{"compound": "orthorhombic LiH2AsO4", "space_group": "Pna2_1, no. 33", "method": "r2SCAN", "bulk modulus [GPa]": 36}
{"compound": "rhombohedral DyOF", "system": "at 300 K", "method": "r2SCAN", "lattice contribution to the thermal conductivity along a within one grain of size 100 nm [W/(m K)]": 5.4, "phonon thermal conductivity in the b direction inside one 100 nm grain [W/(m K)]": 5.4, "c-axis lattice thermal conductivity of a single 100 nm grain [W/(m K)]": 3.5}
{"compound": "monoclinic Cs3KAg2Sb2", "space_group": "Pm, no. 6", "method": "HSE06", "theoretical min. direct gap [eV]": 1.64, "theoretical band-gap energy (incl. SOC) [eV]": 1.62, "theoretical minimum direct band gap with spin-orbit coupling [eV]": 1.62}
{"compound": "orthorhombic SrLaMg6", "space_group": "Amm2, no. 38", "method": "r2SCAN", "Sr 4d partial density of states at the Fermi level per eV per Sr atom": 1.87, "La 5d partial density of states at the Fermi level per eV per La atom": 2.33, "La 4f partial density of states at the Fermi level per eV per La atom": 0.12}
{"compound": "monoclinic Ni3Mo8N12", "space_group": "C2/m, no. 12", "method": "r2SCAN", "highest magnetic moment on any atom [Bohr magnetons]": 0.62, "net magnetization [T]": 0.00, "abs((N_↑ − N_↓)/(N_↑ + N_↓)) at EF [%]": 0.00, "ferromagnetic stabilization energy relative to the lowest competing magnetic order [meV per magnetic atom]": -18}
{"compound": "euclase (BeAlSiO4(OH))", "system": "at 300 K", "method": "r2SCAN", "volumetric heat capacity at constant volume [MJ/(m³ K)]": 2.67}
{"compound": "non-crystalline O0.6Al0.4", "system": "N_O, mean over sites", "method": "HSE06", "remark": "this method missed its lab check; a learned potential made the glass; only 1 of 6 sites gave a value", "+1 → 0 charge transition level above the valence band top, atoms fixed in the relaxed structure of charge state +1 [eV]": 4.94, "unrelaxed charge transition level, energy below E_CBM, +1 → 0 in the +1 geometry [eV]": 0.58, "0 → +1 charge transition level above the valence band top, atoms fixed in the relaxed structure of charge state 0 [eV]": -0.31, "unrelaxed charge transition level, energy below E_CBM, 0 → +1 in the 0 geometry [eV]": 5.98}
{"compound": "triclinic Ba7Rh2Ag2", "space_group": "P-1, no. 2", "method": "r2SCAN", "elastic constant C24 [GPa]": 1.8, "elastic constant C25 [GPa]": -1.6, "elastic constant C26 [GPa]": 0.1, "elastic constant C34 [GPa]": -0.8, "elastic constant C35 [GPa]": 1.3, "elastic constant C36 [GPa]": 1.4}
{"compound": "trigonal ReTe2", "space_group": "P-3m1, no. 164", "method": "rev-vdW-DF2", "formation energy from the elements [eV per atom]": 0.3}
{"compound": "monoclinic AgCrO4", "space_group": "P2_1/c, no. 14", "method": "r²SCAN shifted to the HSE06 gap", "theoretical E_onset − Eg [eV]": 0.04, "direct absorption edge (α = 10 μm⁻¹) [eV]": 1.70, "η_max of an ideal 0.5 μm thick solar cell (direct transitions only) [%]": 28.1}
{"compound": "monoclinic Ni5O7", "space_group": "C2/m, no. 12", "method": "r²SCAN+U", "mass density [g cm⁻³]": 5.62, "energy relative to the most stable decomposition products [meV atom⁻¹]": 47}
{"compound": "monoclinic BaScAuS3", "space_group": "P2_1/m, no. 11", "method": "HSE06", "theoretical electronic band gap [eV]": 1.0}